Computed values

[PET-OMat-S+D3(BJ) (machine-learned potential)] fcc Ar (Fm-3m, cubic): conventional cell volume = 156.6 Å³, number of atoms in the cell = 4, volume per atom = 39.15 Å³
[r²SCAN] ScGaN2 (R3m): volume of the conventional unit cell (hexagonal axes) = 156.1 Å³, number of atoms in the cell = 12
[PET-OMat-S (machine-learned potential)] CoPd2Fe (P4/mmm): unit-cell volume (4 atoms) = 54.19 Å³
[SevenNet-l3i5 (machine-learned potential)] TaWNb2 (F-43m): volume of the unit cell = 283.9 Å³, number of atoms in the cell = 16, volume per atom = 17.74 Å³
[r2SCAN+rVV10] monoclinic Ba3 Ni1 O6 Zn2 (C2, monoclinic): unit cell volume = 396.0 Å³, number of atoms in the cell = 24, volume per atom = 16.50 Å³
[GGA-PBEsol] CrB-type ZrNi: unit cell volume (Z = 4) = 129.3 Å³, volume per atom = 16.16 Å³
[GGA-PBEsol] rhombohedral Cd1 Hg2 Mg1 S4 (R3m, rhombohedral): cell volume V (hexagonal axes) = 590.0 Å³, number of formula units Z = 3
[GGA-PBE] orthorhombic C3 Hf1 Si2 (Imm2, orthorhombic): unit cell volume (12 atoms) = 146.6 Å³